We ran DFT-r2SCAN on Zr2Ta3Ir (R-3m) and found that its electronic density of states near the Fermi level (within about 0.2 eV) is 0.389 states/eV per atom, its directionally averaged bare plasma frequency is 3.516 eV, its ħω_p,ab is 3.272 eV, its ħω_p,c is 3.959 eV, its orientation-averaged ρλ product is 21.27 10⁻¹⁶ Ω m² and its bulk resistivity × MFP, basal plane is 24.68 10⁻¹⁶ Ω m². When low-temperature orthorhombic La2NiO4 is calculated with PBEsol+U, the strongest IR peak position is 241 cm-1, the intensity of the strongest IR band is 2005 km/mol, the IR intensity summed over all modes is 5854 km/mol and the largest ωLO among the polar modes is 671 cm-1. We ran DFT-HSE06 on BaClF2Li (No. 63) and found that its computed smallest direct gap is 7.73 eV and its computed electronic band gap Eg with SOC included is 7.72 eV. We ran r2SCAN+rVV10 on the PtTe (0001) (R-3m)/CuSe2 (001) (Pnnm) interface and found that its ideal work of separation is 0.47 J m-2, its shortest interatomic distance across the interface is 2.70 Å and its work function of the film minus that of the substrate is -0.43 eV.